Calculations on K2Ta2Se3S (P3m1) with DFT (r2SCAN) yield a cell volume V of 175.1 Å³, a number of formula units Z of 1 and a volume per atom of 21.89 Å³.

Calculations on monoclinic SnNbTaO$_6$ (Cm) with hybrid DFT (HSE06) yield a conventional cell volume (18 atoms) of 268.7 Å³.

Calculations on cubic ReHgO$_3$ (Pn-3) with r²SCAN+rVV10 yield a cell volume of 830.4 Å³ and a number of formula units Z of 12.

With r²SCAN+rVV10, we obtain for monoclinic CdPb$_2$O$_2$Br$_2$ (C2/m) a unit cell volume of 319.9 Å³ and a number of formula units Z of 2.

With hybrid DFT (HSE06), we obtain for monoclinic In$_{2}$AlGaN$_{3}$P (Cm) a cell volume (16 atoms) of 242.9 Å³.

Calculations on beta-BiKS$_2$ with rev-vdW-DF2 yield a unit-cell volume (hexagonal axes) of 323.4 Å³ and a number of formula units Z of 3.

Calculations on trigonal CuCo (P-3m1) with DFT-PBE yield a unit cell volume (Z = 2) of 45.72 Å³.

Calculations on hexagonal Zn$_4$RhIrSi$_2$ (P-6m2) with PET-MAD-S 1.6 (machine-learned potential) yield a unit cell volume (8 atoms) of 116.3 Å³ and a volume per atom of 14.54 Å³.

With DFT-PBEsol, we obtain for trigonal Sn$_2$TiSiO$_8$ (P3m1) a unit cell volume (Z = 1) of 291.9 Å³.

With MACE-MPA-0+D3(BJ) (machine-learned potential), we obtain for cubic PtNa$_2$ (Fm-3m) a conventional cell volume (Z = 4) of 297.9 Å³ and a volume per atom of 24.82 Å³.

With DFT (r2SCAN), we obtain for TiV5W2 (I4/mmm) a volume of the unit cell (16 atoms) of 228.7 Å³.

Calculations on tetragonal CuIr$_2$W (P4/mmm) with DFT (r2SCAN) yield a unit-cell volume of 55.89 Å³ and a number of atoms in the cell of 4.